1. orthorhombic IrRhV in Cmcm, No. 63: r2SCAN meta-GGA interband ε2 (0.5 eV) 94, interband ε2 (0.75 eV) 53, interband ε2 (1 eV) 47, interband ε2 (1.25 eV) 49, interband ε2 (1.5 eV) 43, interband ε2 (2 eV) 47